First-principles data

r²SCAN predicts that CsAl3Ge3O11 (P21) has a cell volume (Z = 2) of 563.0 Å³. HSE06 gives CdZn4O5 (I-4m2) a cell volume of 254.2 Å³ and a number of formula units Z of 2. r²SCAN predicts that Ga1 Ge2 Y2 (Immm) has a cell volume (Z = 2) of 215.2 Å³. r²SCAN gives N2 Ni1 Th1 (P-421m) a cell volume (8 atoms) of 102.9 Å³ and a volume per atom of 12.86 Å³. r²SCAN predicts that Ba1 O2 Pd1 (P4/mmm) has a cell volume (4 atoms) of 64.54 Å³. r2SCAN+rVV10 gives Ti2Pt3 (C2/m) a cell volume of 152.1 Å³ and a number of formula units Z of 2. HSE06+D3 gives Ga1 Ta1 Te4 (Cmc21) a cell volume (Z = 4) of 614.2 Å³. MACE-MPA-0 (machine-learned potential) gives Co1 Ru1 Si4 (R-3m) a cell volume (hexagonal axes) of 252.8 Å³, a number of atoms in the cell of 18 and a volume per atom of 14.04 Å³. GGA-PBE predicts that Ag1 Al1 Ru1 Ta1 (I-4m2) has a cell volume (Z = 2) of 128.2 Å³ and a volume per atom of 16.02 Å³. rev-vdW-DF2 gives mitrofanovite Pt3Te4 (R-3m) a cell volume (hexagonal axes, 21 atoms) of 501.5 Å³. r²SCAN predicts that Co13 Fe4 Sm2 (R3m) has a cell volume (hexagonal axes) of 744.4 Å³ and a number of formula units Z of 3. PET-MAD-S 1.6 (machine-learned potential) predicts that SnGe (Pmma) has a cell volume of 116.4 Å³ and a number of formula units Z of 2. LDA predicts that indium monoantimonide (P4/nmm) has a cell volume (Z = 2) of 107.9 Å³ and a volume per atom of 26.97 Å³. PET-OMat-S (machine-learned potential) gives As1 Au1 C2 Hf4 (P-6m2) a cell volume of 129.9 Å³ and a number of formula units Z of 1. r²SCAN gives ordered Cd0.5Hg0.5Se (P3m1) a cell volume of 117.3 Å³ and a number of atoms in the cell of 4. r2SCAN+D3(BJ) predicts that In2Te2S3 (C2/m) has a cell volume of 395.7 Å³, a number of atoms in the cell of 14 and a volume per atom of 28.26 Å³.